Q: What does DFT-r2SCAN give for YNiRh2Ga4 in R-3m?
A: The interband contribution to ε_2 at 3 eV is 11 and the interband contribution to ε_2 at 5 eV is 7.5.

Task: estimate the DFT-r2SCAN result for HoCu₄Au in F4̄3m.
Answer: interband contribution to ε_2 at 3 eV 12 and interband contribution to ε_2 at 5 eV 7.3

Q: What does DFT-r2SCAN give for Sc₂AgAl₂ in C2/m?
A: The interband contribution to ε_2 at 0.5 eV is 85, the interband contribution to ε_2 at 0.75 eV is 49, the interband contribution to ε_2 at 1 eV is 37, the interband contribution to ε_2 at 1.25 eV is 28, the interband contribution to ε_2 at 1.5 eV is 20 and the interband contribution to ε_2 at 2 eV is 12.

Task: estimate the DFT-r2SCAN result for Zr₄Pd₃Pt in Pm.
Answer: interband contribution to ε_2 at 3 eV 10 and interband contribution to ε_2 at 5 eV 10

Task: estimate the DFT-r2SCAN result for Sc₂Pt₃Al in R3̄m.
Answer: interband contribution to ε_2 at 0.5 eV 33, interband contribution to ε_2 at 0.75 eV 37, interband contribution to ε_2 at 1 eV 36, interband contribution to ε_2 at 1.25 eV 30, interband contribution to ε_2 at 1.5 eV 20 and interband contribution to ε_2 at 2 eV 15

Q: What does DFT-r2SCAN give for MoPd₂Zn in P4/mmm?
A: The interband contribution to ε_2 at 0.5 eV is 96, the interband contribution to ε_2 at 0.75 eV is 97, the interband contribution to ε_2 at 1 eV is 52, the interband contribution to ε_2 at 1.25 eV is 43, the interband contribution to ε_2 at 1.5 eV is 35 and the interband contribution to ε_2 at 2 eV is 24.

Q: What does DFT-r2SCAN give for Y₂IrPd₃Ge₄ in P4mm?
A: The interband contribution to ε_2 at 3 eV is 8.2 and the interband contribution to ε_2 at 5 eV is 7.1.

Task: estimate the DFT-r2SCAN result for CaPd₄CuSn₂ in R3̄m.
Answer: interband contribution to ε_2 at 3 eV 7.3 and interband contribution to ε_2 at 5 eV 5.3